| Compound | Space group | Theory | Bulk modulus [GPa] |
|---|---|---|---|
| Mn2PdAuSb2 | P-4m2 | MACE-MPA-0 (machine-learned potential) | 81 |